DFT results

Formula  Symmetry  Functional  Br NQCC (absolute value) [MHz]  Highest NQR transition frequency for Br [MHz]
PuRbBrCl$_{3}$  C2/m  r²SCAN+U  88.2  47.2